First-principles data

Calculations on NaBaEuSi3O9 (P212121) with r²SCAN shifted to the HSE06 gap yield an onset of direct absorption at 1 per μm of 3.79 eV, a theoretical onset above band gap of 0.03 eV, an onset of direct absorption at 10 per μm of 9.32 eV, a direct absorption at 589 nm of 0.00 per μm and an efficiency of an ideal solar cell 0.5 μm thick by direct absorption of 0.2 %.

With PET-MAD-S 1.6 (machine-learned potential), we obtain for tetragonal BeAg2SnSe4 (I-42m, tetragonal) (remark: without LO-TO splitting) a top optical phonon of 502 cm-1.

With r²SCAN+rVV10, we obtain for monoclinic Sn5Te7 (C2/m, monoclinic) a shear modulus of 13.3 GPa, a Young's modulus of 34.9 GPa, a Poisson ratio of 0.31, a density of 6.34 g/cm³, a hydrostatic bulk modulus of 29.9 GPa and a universal anisotropy index of 0.59.

Calculations on holes in BaAgAuSe2 (Cmme) with HSE06 + spin-orbit coupling yield a Seebeck coefficient at 900 K (doping 1e+18 per cm³) of 527 μV/K, a Seebeck coefficient at 900 K (doping 1e+19 per cm³) of 332 μV/K and a Seebeck coefficient at 900 K (doping 1e+20 per cm³) of 153 μV/K.

Calculations on rhombohedral AgAsSe2 (R-3m, rhombohedral) with DFT (r2SCAN) yield a shear modulus of 26 GPa and a Young's modulus of 71 GPa.

With r²SCAN with HSE06 band edges, we obtain for interstitial K in KZn4P3 (R-3m) (remark: further charges may be stable) a unpaired electrons (charge +1) of 0.00 and a unpaired electrons (charge 0) of 1.

Calculations on hexagonal Zr5Pb3P (P63/mcm, hexagonal) with DFT (r2SCAN) yield a lattice constant a of 8.689 Å and a lattice constant c of 6.043 Å.

With r²SCAN+rVV10 with HSE06 band edges, we obtain for Fm-3m Cu(100) on I-42m Ag2BaGeS4(001) (remark: this method failed a lab check: a barrier's change between two metals on one substrate) an electron barrier of 0.361 eV and a hole barrier of 1.27 eV.

With r²SCAN with HSE06 band edges, we obtain for N on the P site (N(P)) in orthorhombic InSiP3 (Pnma, orthorhombic) (site 4c at 0.13 0.25 0.1, in the growth that favours it most) a formation energy with Fermi level in mid gap of 1.90 eV.

With r²SCAN+rVV10, we obtain for rhombohedral Cs3Sc3NpSe8 (R-3m, rhombohedral) an electron density of states mass of 6.4 m_e, an effective density of conduction states at 300 K of 4e+20 per cm³, a distance to the next conduction band of its spin of 0.02 eV, a hole mass of 3.7 m_e, a hole density of states mass of 3.7 m_e and an effective density of valence states at 300 K of 1.8e+20 per cm³.

Calculations on YbCoGeH (P4/nmm) with DFT (r2SCAN) yield a net moment of 0.08 μB/atom.

With DFT (r2SCAN), we obtain for hexagonal Ba2PdAl3 (P63/mmc, hexagonal) an absorption of a small sphere in water (400 to 700 nm) of 16 μm²/μm³ and an absorption of a small sphere in water (700 to 1350 nm) of 7.6 μm²/μm³.

Calculations on orthorhombic Sc2Mo3O12 (Pbcn, orthorhombic) with r²SCAN with independent particles and HSE06's gap yield a Abbe number of 26.4, a spread of the onset of absorption between polarisations of 0.04 eV, an electronic permittivity by independent particles of 3.45, a limiting solar efficiency of a film 500 nm thick of 0.0 % and an absorption coefficient at 589 nm of 0.00 per μm.

Calculations on V2AsN (P63/mmc) with DFT (r2SCAN) yield a net moment of 0.00 μB/atom.

Calculations on orthorhombic Sr2BiGaO5 (Cmc21, orthorhombic) with DFT (r2SCAN) yield a mean Bader basin volume (Sr) of 16.4 Å³, a mean Bader basin volume (Bi) of 19.2 Å³, a mean Bader basin volume (Ga) of 9.1 Å³ and a mean Bader basin volume (O) of 15.2 Å³.

With hybrid DFT (HSE06), we obtain for monoclinic CsZnInTe3 (C2/c, monoclinic) a theoretical least direct gap of 2.22 eV.

Calculations on Sc6GeAs5 (C2/m) with DFT (r2SCAN) yield a mean Bader charge (Sc) of 1.65 e, a mean Bader charge (Ge) of -1.64 e and a mean Bader charge (As) of -1.65 e.

With DFT (r2SCAN), we obtain for tetragonal SrCoPdAs2 (I-4m2, tetragonal) a log moment slope with log volume of 0.68 and a hydrostatic bulk modulus of 63.6 GPa.

Calculations on tetragonal MgNiPt4Ga2 (P4/mmm, tetragonal) with DFT (r2SCAN) yield a field gradient Vzz (Mg) of -0.74 ×10²¹ V/m², a field gradient's asymmetry (Mg) of 0.00, a quadrupole coupling size (Mg) of 3.58 MHz, a highest NQR line (Mg) of 1.07 MHz, a field gradient Vzz (Ni) of -2.01 ×10²¹ V/m² and a field gradient's asymmetry (Ni) of 0.00.

Calculations on Sn on the Hf site (Sn(Hf)) in monoclinic HfO2 with DFT (r2SCAN) yield a transition level above valence band (0/-2) of 3.82 eV.

With r²SCAN+rVV10, we obtain for the triclinic P(0 1 2) surface (P-1, triclinic) a surface energy of 0.13 J/m2.

With DFT (r2SCAN), we obtain for Sr3Mg4Ga4 (Immm) a plasma frequency of 4.01 eV, a rms Fermi velocity of 5.92 ×10⁵ m/s, a resistivity times mean free path of 19.3 ×10⁻¹⁶ Ω m², a lowest plasma frequency of 2.27 eV, a highest plasma frequency of 5.50 eV and a resistivity times mean free path along best axis of 11.5 ×10⁻¹⁶ Ω m².

With r²SCAN+rVV10, we obtain for rhombohedral TlYTe2 (R-3m, rhombohedral) a theoretical band gap of 0.77 eV.

With r²SCAN+rVV10, we obtain for 6H SiC (0001)B/rhombohedral MoS2 (0001) a work of separation of 0.668 J/m², a shortest distance across of 2.28 Å and an interface dipole of 0.261 eV.

With PET-MAD-S 1.6 (machine-learned potential), we obtain for tetragonal Pd5ZnBi (P4/mmm, tetragonal) (+3% biaxial strain in the (001) plane) an energy relative to the unstrained cell of 7.095 meV/atom and a mean in-plane stress, positive in tension of 2.023 GPa.

Calculations on cubic VCoIrZn (F-43m, cubic) with DFT (r2SCAN) yield a mean Bader charge (V) of 1.23 e, a mean Bader charge (Co) of -0.07 e, a mean Bader charge (Ir) of -1.47 e and a mean Bader charge (Zn) of 0.31 e.

Calculations on the (100) surface of Sr7Mn4O15 (P21/c) with r²SCAN+U (remark: with the H2O and NH3 split) yield an adsorption energy of H2O on a metal or metalloid ion less that of NH3 of -0.77 eV.

With DFT (r2SCAN), we obtain for orthorhombic Gd2AuGe (Amm2, orthorhombic) a mean Bader charge (Gd) of 1.55 e, a mean Bader charge (Au) of -1.62 e and a mean Bader charge (Ge) of -1.47 e.

With DFT (r2SCAN), we obtain for rhombohedral Mg2InAl (R-3m, rhombohedral) a mean Bader charge (Mg) of 1.41 e, a mean Bader charge (In) of -1.26 e and a mean Bader charge (Al) of -1.55 e.

Calculations on orthorhombic Sr2La2Cu3FeO10 (Pbam, orthorhombic) with hybrid DFT (HSE06) yield a sizes of the largest moments within atomic spheres (Fe) of 3.90 μB and a sizes of the largest moments within atomic spheres (Cu) of 0.56 μB.

Calculations on TlNBr (P21/c) with r²SCAN+rVV10 yield a mean Bader charge (Tl) of 0.67 e, a mean Bader charge (N) of -0.02 e and a mean Bader charge (Br) of -0.65 e.

Calculations on the tetragonal GdPd2Ag(2 1 2) surface (P4/mmm, tetragonal) with DFT (r2SCAN) yield a surface energy of 1.25 J/m2.